crystal & space group & case & functional & remark & total magnetization of the cell [μB] & largest atomic spin magnetic moment [μB] \\
\hline
MnBiSe2I & C2/m, No. 12 & substitutional Hf on the Bi site, 1 out of 6 & r²SCAN & not the ground state & 29 & 4.601 \\
CsK2ScP2O8 & P-3m1, No. 164 & neutral P-site vacancy, supercell size: 28 atoms & r2SCAN+rVV10 & doubtful: the cell's symmetry or starting geometry may have kept it from a lower structure & 5 & 1.712 \\